## Cd3Be2STe4 (Cm)
HISS results
theoretical bandgap: 2.3 eV

## C6H16I2N2Pt (C2/c, #15)
r2SCAN+rVV10 results
mean N Bader volume: 7.8 Å^3
mean H Bader volume: 6.4 Å^3
mean Pt Bader volume: 22.4 Å^3
mean C Bader volume: 8.4 Å^3
mean I Bader volume: 47.2 Å^3

## rhombohedral ZnGeO3(0001)/tetragonal Sr4P2O(101) junction
r2SCAN+rVV10 results
work of interfacial separation: 1.98 J/m²
shortest distance across the interface: 2.29 Å
interfacial dipole: 1.41 eV

## RbMnPuO6 (P312, #149)
r²SCAN results
me*: 7.50 m_e

## K2CdP2O7 (C2/c, #15)
r²SCAN results
nearest-neighbour P–O distance: 1.51 Å
nearest-neighbour Cd–O distance: 2.28 Å
nearest-neighbour K–O distance: 2.68 Å

## Cs3La2YTe6 (C2/m, #12)
r2SCAN+rVV10 results
ΔEf: -1.7 eV atom⁻¹

## La2OS2 (P21/c), temperature: 300, mass of: S, mass: 139.0
Boltzmann equation in the hybrid HSE06, with S's mass set to 139 results
proportion of lattice thermal conductivity due to interband phonon tunnelling at room temperature (Boltzmann transport, HSE06, modified mass for one element): 8.99 %
Γ_4ph/Γ_total of heat-carrying modes (300 K, BTE, HSE06, modified mass for one element): 5.3 %
phonon mean free path at 50% cumulative lattice thermal conductivity at room temperature (BTE, HSE06, one element's mass changed): 23.4 nm
HSE06 phonon BTE thermal conductivity in the a direction at room temperature with a modified mass for one atomic species: 2.00 W m-1 K-1
κL along b at room temperature (BTE, HSE06, one element's mass modified): 2.54 W m-1 K-1
κ_lat,c (300 K, BTE, HSE06, mass substitution on one element): 2.38 W m-1 K-1

## La3ZnAlSe7 (P63, #173)
r2SCAN+rVV10 shifted to the HSE06 gap results
index of refraction at 589 nm for light polarized perpendicular to the c-axis: 2.89
n (E ∥ c, λ = 589 nm): 2.75

## Cu2ScAlSe4 (I-42m, #121)
r²SCAN results
static εr: 10

## Cd4Be3Si3O12Te (P-43n)
r²SCAN results
principal EFG component Vzz at the Cd site: -1.00 ×10²¹ V/m²
quadrupole asymmetry parameter for cadmium: 0.00
principal EFG component Vzz at the Be site: -0.013 ×10²¹ V/m²
quadrupole asymmetry parameter for beryllium: 0.00
magnitude of the Be quadrupole coupling constant: 0.016 MHz
highest ν_NQR(Be): 0.008 MHz

## FeCo2In2Ga2 (Fmmm, #69)
SevenNet-l3i5 (machine-learned potential) results
bulk modulus B: 107 GPa

## V3CS2 (R-3m, #166)
r²SCAN results
density ρ: 5.06 g/cm^3
E_hull (compound itself excluded from the hull): 137 meV per atom
E_coh per atom: 5.53 eV atom⁻¹
density of states at the Fermi level: 0.38 per eV per atom

## CaIrF6 (R-3, #148)
HSE06 results
ε_inf: 2.28
optical refractive index: 1.51
n_max − n_min: 0.018
sub-bandgap reflectance: 0.041
electronic dipole polarizability: 8.54 Å³ per formula unit

## TiW3 (Immm)
r²SCAN results
per-atom electron population of the occupied Ti(3d) states: 2.9
mean energy of the filled titanium 3d states measured from the Fermi level: -1.69 eV
per-atom electron population of the occupied W(5d) states: 5.0
mean energy of the filled tungsten 5d states measured from the Fermi level: -2.39 eV

## Rh2ZnGa (P4/mmm, #123)
r²SCAN results
ΔEf: -0.7 eV atom⁻¹

## NaNF (P21/c, #14)
HSE06 results
theoretical Eg^dir: 6.30 eV
theoretical SOC-corrected band gap: 6.30 eV

## Sr2PdGa3 (P-6m2, #187)
r²SCAN results
remark: metallic, and in good metals electrons carry most of the heat
electronic thermal conductivity LσT at room temperature (Wiedemann–Franz): 24 W m-1 K-1
bulk modulus divided by modulus of rigidity: 2.08
longitudinal wave velocity: 3.93 km/s
shear sound velocity: 2.13 km/s
vm: 2.37 km/s
Debye temperature θD: 241 K
minimum phonon thermal conductivity: 0.53 W m-1 K-1

## Ba4PbS5 (I4, #79)
r2SCAN+rVV10 results
shear modulus: 24.9 GPa
elastic modulus: 63.0 GPa
Poisson's ratio ν: 0.27
density ρ: 4.83 g/cm^3
K: 45.3 GPa
universal anisotropy index A^U: 1.3

## Rb2MnI4 (P21/m)
r2SCAN+U+rVV10 results
average Bader charge of Rb: 0.84 e
average Bader charge of Mn: 1.14 e
average Bader charge of I: -0.71 e

## HfW2TiO8 (Immm, #71), (001) facet, 6.9 Å thick film
HSE06 results
D(E) averaged from about 0.2 eV below to about 0.2 eV above EF: 0.116 states/eV per atom

## Ba2AlSbS5 (Pnma, #62)
r2SCAN+rVV10 results
elastic constant C44: 30.3 GPa
elastic constant C55: 17.2 GPa
elastic constant C66: 14.7 GPa

## SrGa2 (strontium digallide) (P6/mmm, #191)
r²SCAN results
remark: metallic, and in good metals electrons carry most of the heat
electronic thermal conductivity LσT at room temperature (Wiedemann–Franz): 27 W m-1 K-1
bulk modulus divided by modulus of rigidity: 1.29
longitudinal wave velocity: 4.44 km/s
shear sound velocity: 2.74 km/s
vm: 3.02 km/s
Debye temperature θD: 305 K
minimum phonon thermal conductivity: 0.63 W m-1 K-1

## K6OTe2 (Fm-3m, #225)
r²SCAN results
minimum optical phonon frequency ω_min at the Γ point (imaginary modes negative): 39.23 cm-1

## Cu13MnGe3S16 (P-43n, #218)
r²SCAN results
ΔEf: -0.4 eV atom⁻¹